Calculated properties

Compound  Symmetry  Method  Remark  Net moment per formula unit [μB]
Zr₂TiO₆  P2₁/c  r2SCAN  -  0.00
cubic perovskite SrFeO₃  Pm-3m  PBEsol+SOC  -  3.46
Ca2NiCu  Fm-3m  r2SCAN  -  0.00
LiPdAgH3  P3m1  r2SCAN  -  0.00
Hf₃Zr₅N₈  R-3m  LDA  -  0.00
Y₁₁VB₁₈O₃  P3m1  r2SCAN  -  0.00
LiCrF₄  P2/m  HSEsol  another spin order may be lower  3.0
ScS₂  Pa-3  PBE  -  0.00